## Ag3IrBr2F6 in C2/m
DFT (r2SCAN) results
ΔE_hull: 0.0 meV/atom
cohesion energy: 3.21 eV atom⁻¹
ρ: 6.13 g/cm³
formation energy per atom including spin-orbit coupling: -1.253 eV atom⁻¹

## C22H40N6NiO2 in P-1
r2SCAN+rVV10 results
ΔE_hull: 91 meV/atom
cohesion energy: 4.47 eV atom⁻¹
ρ: 1.45 g/cm³

## CsSrGaF6 in P312
DFT (r2SCAN) results
ΔE_hull: 67 meV/atom
cohesion energy: 4.54 eV atom⁻¹
ρ: 3.58 g/cm³

## PaBrCl3 in C2/m
r2SCAN+rVV10 results
ΔE_hull: 4 meV/atom
cohesion energy: 4.60 eV atom⁻¹
ρ: 5.06 g/cm³
formation energy per atom including spin-orbit coupling: -2.136 eV atom⁻¹

## monoclinic KCl2 in C2/m, No. 12
r2SCAN+rVV10 results
ΔE_hull: 23 meV/atom
cohesion energy: 2.78 eV atom⁻¹
ρ: 1.97 g/cm³

## rhombohedral Rb2KAu3Sb2 in R-3m, No. 166
r2SCAN+rVV10 results
ΔE_hull: 26 meV/atom
cohesion energy: 2.94 eV atom⁻¹
ρ: 6.84 g/cm³
formation energy per atom including spin-orbit coupling: -0.477 eV atom⁻¹

## Zn2OsCl8 in P-1
r2SCAN+rVV10 results
ΔE_hull: 20 meV/atom
cohesion energy: 3.11 eV atom⁻¹
ρ: 3.98 g/cm³
formation energy per atom including spin-orbit coupling: -1.065 eV atom⁻¹

## orthorhombic CaYCuTeSe2 in Cmcm, No. 63
r2SCAN+rVV10 results
ΔE_hull: 41 meV/atom
cohesion energy: 4.70 eV atom⁻¹
ρ: 5.25 g/cm³
formation energy per atom including spin-orbit coupling: -1.597 eV atom⁻¹

## Ba8IrCu2 in C2/m
r2SCAN+rVV10 results
ΔE_hull: 70 meV/atom
cohesion energy: 3.10 eV atom⁻¹
ρ: 4.41 g/cm³
formation energy per atom including spin-orbit coupling: -0.026 eV atom⁻¹

## monoclinic Ni(H2PO4)2·2H2O in P21/c, No. 14
r2SCAN+U+rVV10 results
ΔE_hull: 0.0 meV/atom
ρ: 2.65 g/cm³

## orthorhombic RbK2MgBr5 in Immm, No. 71
r2SCAN+rVV10 results
ΔE_hull: 26 meV/atom
cohesion energy: 3.20 eV atom⁻¹
ρ: 3.24 g/cm³

## triclinic HgInAlTe2Se2 in P1, No. 1
r2SCAN+rVV10 results
ΔE_hull: 48 meV/atom
cohesion energy: 3.06 eV atom⁻¹
ρ: 5.94 g/cm³
formation energy per atom including spin-orbit coupling: -0.550 eV atom⁻¹

## low-temperature GeS2 in Fdd2, No. 43
r2SCAN+rVV10 results
ΔE_hull: 6 meV/atom
cohesion energy: 3.80 eV atom⁻¹
ρ: 2.99 g/cm³
measured: density = 2.94 g/cm³ (orthorhombic, single crystal); GeS2 (phase not stated): cohesive energy = 3.63 eV per atom (heats of formation)

## Cs3RhCl7 in P4/mbm
r2SCAN+rVV10 results
ΔE_hull: 32 meV/atom
cohesion energy: 3.25 eV atom⁻¹
ρ: 3.64 g/cm³

## monoclinic In2Te2S in C2/m, No. 12
r2SCAN+rVV10 results
ΔE_hull: 65 meV/atom
cohesion energy: 3.15 eV atom⁻¹
ρ: 4.94 g/cm³
formation energy per atom including spin-orbit coupling: -0.469 eV atom⁻¹

## CuClF10 in P21/c
r2SCAN+rVV10 results
ΔE_hull: 102 meV/atom
cohesion energy: 2.03 eV atom⁻¹
ρ: 3.16 g/cm³